DFT results

HSE06 gives K2Cu3P2 (space group R-3m, no. 166) a magnetization M of 0.00 μB/atom.
r²SCAN predicts that Tm4Pt17Al3 (space group Cm, no. 8) (remark: 4f moments left out) has a magnetization M of 0.00 μB/atom.
r²SCAN gives ThNpF9 (space group P422, no. 89) (remark: the magnetic order is undecided) a magnetization M of 0.18 μB/atom.
r²SCAN predicts that Li4BeO3 (space group Cccm, no. 66) has a magnetization M of 0.00 μB/atom.
r²SCAN gives Sc2Os3Si (space group P6_3/mmc, no. 194) (remark: the magnetic order is undecided) a magnetization M of 0.25 μB/atom.
PBE gives Zr2S3 (space group P6_322, no. 182) a magnetization M of 0.11 μB/atom.
HSE06+D3 predicts that CuZn4AsTe3 (space group P6_3mc, no. 186) has a magnetization M of 0.00 μB/atom.
r2SCAN+rVV10 gives MoTeO6 (space group R-3, no. 148) a magnetization M of 0.00 μB/atom.